## trigonal K5BaH2 in P-3m1, trigonal
r2SCAN+rVV10 results
unit cell volume (Z = 1): 380.6 Å³

## rhombohedral Sc3Al2N5 in R-3m, rhombohedral
PBEsol results
conventional cell volume (hexagonal axes): 301.4 Å³
number of formula units Z: 3
volume per atom: 10.04 Å³